Simulation summary

SSr$_{3}$Te$_{2}$ [P$\bar{3}$m1, no. 164] | r2SCAN+SOC | thermoelectric power of the undoped crystal at 900 K: -436 uV/K
tetragonal GeO$_{2}$ (100) grown on LaCuOS (001) | r2SCAN+rVV10 | interfacial work of separation: 0.583 J m-2 | shortest nearest-neighbor distance across the interface: 2.06 angstrom | interface dipole (ID): 0.716 eV
Er3Ru2Ge3 [Cmcm] | DFT (r2SCAN) | 44 component of the elastic stiffness tensor in Voigt notation: 61.7 GPa | 55 component of the elastic stiffness tensor in Voigt notation: 62.0 GPa | 66 component of the elastic stiffness tensor in Voigt notation: 75.6 GPa
Rh5Ge3, (100) film, about 14 Å thick | hybrid DFT (HSE06) | work function: 4.6 eV